compound	theory	coefficient of thermal expansion (CTE) in the a direction at 300 K [ppm/°C]	axial thermal expansivity (1/b)(db/dT) at 300 K [ppm/°C]	αc(300 K) [ppm/°C]
Ta3AlC2 MAX phase	DFT (r2SCAN)	6.5	6.5	4.1